{"compound": "Pb2Fe(CN)6", "space_group": "P-3", "method": "r2SCAN+rVV10", "field gradient Vzz (Pb) [×10²¹ V/m²]": -18.4, "field gradient's asymmetry (Pb)": 0.00, "field gradient Vzz (Fe) [×10²¹ V/m²]": -0.89, "field gradient's asymmetry (Fe)": 0.00, "field gradient Vzz (C) [×10²¹ V/m²]": -6.42, "field gradient's asymmetry (C)": 0.10}
{"compound": "rhombohedral Sr3P2O8(0001) on top of C54 RuAl2(001)", "method": "r2SCAN+rVV10", "work of separation [J/m²]": 0.595, "shortest distance across [Å]": 1.89, "interface dipole [eV]": -3.13}
{"compound": "Zr5CSb3", "space_group": "P6_3/mcm", "method": "DFT (r2SCAN)", "unscreened plasma energy of free electrons [eV]": 2.22, "least unscreened plasma energy over polarisations [eV]": 1.85, "lowest plasmon [eV]": 18.22, "sunlight absorbed by an opaque piece [%]": 46, "daylight through a 10 nm film [%]": 23, "width of hyperbolic range [eV]": 0.00}
{"compound": "Ca6Al7O16F", "space_group": "I-42d", "method": "DFT (r2SCAN)", "energy above hull [meV/atom]": 0.0, "cohesive energy [eV/atom]": 6.17, "density [g/cm³]": 2.74, "expt.": "Ca6Al7O16F (I-43d): density 2732 kg/m³ (X-ray density)"}